LAK run on tetragonal LiTiO2 (space group P4/mmm, #123) finished: unit cell volume (Z = 1) = 35.40 Å³, volume per atom = 8.851 Å³